First-principles data

With r2SCAN+rVV10, we obtain for the cubic Cu(100)/monoclinic Lu$_2$WO$_6$(001) interface a shortest interatomic distance across the interface of 1.97 Å.
With r2SCAN+rVV10, we obtain for the orthorhombic ZrSi$_2$(010)/rhombohedral MgCN$_2$(01$\bar{1}$2) interface a shortest interatomic distance across the interface of 2.28 Å and a dipole potential step across the interface of 1.08 eV.